Pt<sub>3</sub>CuZn<sub>4</sub> (I4/mmm) by r²SCAN -> ε<sub>2</sub> at 0.5 eV excluding the intraband (Drude) term 51, ε<sub>2</sub> at 0.75 eV excluding the intraband (Drude) term 32, ε<sub>2</sub> at 1 eV excluding the intraband (Drude) term 28, ε<sub>2</sub> at 1.25 eV excluding the intraband (Drude) term 19, ε<sub>2</sub> at 1.5 eV excluding the intraband (Drude) term 15, ε<sub>2</sub> at 2 eV excluding the intraband (Drude) term 11